Formula, Symmetry, Functional, Result
Cs2PbCeSe4, #10, r2SCAN+rVV10, field gradient Vzz (Pb) 4.04 ×10²¹ V/m²; field gradient's asymmetry (Pb) 0.21
LaTa2Ni9, #166, r2SCAN meta-GGA, field gradient Vzz (La) -1.33 ×10²¹ V/m²; field gradient's asymmetry (La) 0.00; quadrupole coupling size (La) 6.64 MHz; highest NQR line (La) 1.42 MHz; field gradient Vzz (Ta) 10.2 ×10²¹ V/m²; field gradient's asymmetry (Ta) 0.00
LaY2AlC, #123, r2SCAN meta-GGA, field gradient Vzz (La) -28.8 ×10²¹ V/m²; field gradient's asymmetry (La) 0.00; quadrupole coupling size (La) 143 MHz; highest NQR line (La) 30.7 MHz; field gradient Vzz (Y) -23.1 ×10²¹ V/m²; field gradient's asymmetry (Y) 0.07
Na3Sr2TcO6, #12, r2SCAN meta-GGA, field gradient Vzz (Sr) 7.70 ×10²¹ V/m²; field gradient's asymmetry (Sr) 0.32; quadrupole coupling size (Sr) 56.8 MHz; highest NQR line (Sr) 9.38 MHz; field gradient Vzz (Tc) -9.28 ×10²¹ V/m²; field gradient's asymmetry (Tc) 0.19